crystal & space group & case & theory & remark & result \\
\hline
Ca₅AgAu₄ & P4/mmm & - & r2SCAN meta-GGA & - & DOS at EF 0.70 per eV per atom \\
Zn₂Si₂AsP₃ & C2 & at 300 K & r2SCAN meta-GGA & - & third-order force as a percentage of the second-order force for classical thermal displacements 15; percent of heat-carrying phonon scattering due to four-phonon processes 6; tunnelling contribution as a percentage of thermal conductivity 0.00 \\
Ge substituting for Si at the Ti₅Si₃(0001)/Si(111) interface & - & 1.95×10¹⁴ per cm² & r2SCAN meta-GGA & another sort of site lies lower; the contact is strongly strained; an idealized interface; this method failed its lab check & energy on the substitutional site in the interior of Si relative to the main interface site 0.10 eV; energy for Si-site substitution in the sixth atomic plane of Si with respect to the main interfacial site 0.09 eV; energy at the substitutional site in the third Si atomic layer relative to the main interface site 0.08 eV; energy at the substitutional site in the second Si atomic layer relative to the main interface site 0.00 eV; relative energy when substituting for Si in the first Si atomic layer (main interface site = 0) 0.08 eV; interfacial interstitial energy relative to the main interface site -0.31 eV \\
FeTh₂S₅ & C2/c & at 300 K & r2SCAN meta-GGA & - & median mean free path (MFP) of heat-conducting phonons 31 nm; median vg (heat carriers) 2.2 km/s; median phonon scattering time for heat-carrying modes 11 ps \\
Nb₁₂MoO₃₃ & P1 & - & r2SCAN meta-GGA & - & me* along a 0.43 m₀; electron m* at 12° relative to the c axis 1.8 m₀; electron effective mass m* along a direction tilted 10° from the reciprocal axis b* 3.1 m₀ \\
Rb3Au3As2 & R-3m & - & r2SCAN+rVV10 shifted to the HSE06 gap & - & refractive index for 589 nm light polarised normal to the c axis 3.71; n (E ∥ c, λ = 589 nm) 3.13 \\
SrIr₂Zn & R3̄m & - & r2SCAN meta-GGA & - & plasma energy 2.82 eV; vF,rms 3.19 ×10⁵ m/s; ρλ 22.5 ×10⁻¹⁶ Ω m²; smallest intraband plasma frequency 1.08 eV; ωp,max 3.37 eV; product of resistivity and electron mean free path along the most favourable axis 15.5 ×10⁻¹⁶ Ω m² \\
Pd₁₄PtBi & Amm2 & - & r2SCAN meta-GGA & - & calculated energy band gap 0.00 eV \\
BiOBr(001) (P4/nmm) deposited on Si(110) (Fd3̄m), fit 3 & - & - & r2SCAN+rVV10 with HSE06 band edges & - & VBM of the film relative to the substrate -2.38 eV; CBM of the film relative to the substrate -0.699 eV \\
SrPbAc₂O₆ & R3 & - & HSE06 hybrid DFT & - & calculated smallest valence-to-conduction band separation at the same k-point 3.86 eV; calculated band gap including spin-orbit coupling 3.42 eV; calculated minimum direct band gap with spin-orbit coupling 3.72 eV \\
Ca2Zn3Sn & Fmmm & - & r2SCAN meta-GGA & - & calculated band gap including spin-orbit coupling 0.00 eV \\
Cd₃BeS₄ & P4̄3m & lithium-for-cadmium substitution, in the growth that favours it most & r2SCAN with HSE06 band edges & - & defect formation energy ΔHD,q (q = +1, EF = EV) 0.79 eV; defect formation energy ΔHD,q (q = 0, EF = EV) 1.04 eV; defect formation energy ΔHD,q (q = -1, EF = EV) 1.55 eV \\
KNaGeF₆ & Pnma & - & r2SCAN meta-GGA & - & avg. Bader vol. (K) 19.1 Å³; avg. Bader vol. (Na) 8.8 Å³; avg. Bader vol. (Ge) 5.4 Å³; avg. Bader vol. (F) 15.5 Å³ \\
Sc4Pd2Cu & R-3m & - & r2SCAN meta-GGA & - & reflectivity for light of wavelength 450 nm 26 %; reflectivity for light of wavelength 550 nm 44 %; reflectivity for light of wavelength 633 nm 53 %; reflectivity for light of wavelength 650 nm 53 % \\
double perovskite Cs₂KBiF₆ & - & hole-type charge carriers & r2SCAN with spin–orbit coupling & - & Seebeck coefficient α for a doping density of 1e+18/cm³ at 900 K 788 μV/K; Seebeck coefficient α for a doping density of 1e+19/cm³ at 900 K 590 μV/K; Seebeck coefficient α for a doping density of 1e+20/cm³ at 900 K 391 μV/K; Seebeck coefficient α for a doping density of 1e+21/cm³ at 900 K 186 μV/K \\
disilicon dinitride oxide & Cmc2₁ & missing nitrogen atom & r2SCAN with HSE06 band edges & further charges may be stable & N_unpaired (q = +1) 0.00; N_unpaired (q = 0) 1; N_unpaired (q = -1) 0.00; N_unpaired (q = -2) 1 \\
Cs4CdCl6 & R-3c & - & r2SCAN+rVV10 & - & energy above the convex hull 6 meV per atom; cohesive energy (E_coh) 3.24 eV per atom; ρ 3.69 g/cc \\
La10OSe14 & I41/acd & on the r2SCAN+rVV10 structure & PBE0 & - & calculated energy band gap 2.96 eV \\
SrCuP & P63/mmc & holes & r2SCAN with spin–orbit coupling & The undoped crystal's own electrons and holes change the coefficient by 10 μV/K or more up to 10²⁰ per cm³ at 300 K, up to 10²⁰ at 600 K and up to 10²⁰ at 900 K, and the second set's often at heavier doping and lower temperature too. Those values hang on the overlap, and on giving electrons and holes the same relaxation time. r2SCAN can close a real gap. HSE06 gives these bands a gap of 0.35 eV & maximum power factor per unit relaxation time (PF/τ) at 300 K 4.0 ×10¹⁰ W/(m K² s); maximum power factor per unit relaxation time (PF/τ) at 900 K 26 ×10¹⁰ W/(m K² s) \\
BaAgAuGeS₄ & C2 & - & r2SCAN+rVV10 and r2SCAN & signs depend on the cell's orientation & piezoelectric coefficient d34 8.5 pC/N; piezoelectric coefficient d36 12.7 pC/N \\
lutetium fluoride & Pnma & - & r2SCAN meta-GGA & - & mean surface energy of the equilibrium morphology 0.69 J/m2; Wulff area fraction of the main facet family 44 %; flatness of the Wulff polyhedron 1.06; elongation of the equilibrium crystal habit 1.25; sphericity of the equilibrium crystal shape 0.88; ΔEf (5 nm particle) -4.324 eV per atom \\
MnH2P2O7 & C2/c & at 600 K & r2SCAN+U & - & lattice thermal conductivity κL 1.7 W/(m K); isotopically pure lattice thermal conductivity 1.7 W/(m K); κph with boundary scattering for 100 nm grains 1.6 W/(m K); phonon thermal diffusivity Dph 0.56 mm²/s; isochoric heat capacity Cv 3.01 MJ/(m³ K) \\
TaNb₂Zn & P4/mmm & - & r2SCAN meta-GGA & - & bulk modulus B 169 GPa \\
In₂GaSb₃ & C2/m & C2/m order & DFT (PBEsol) & - & E_form 0.02 eV per atom \\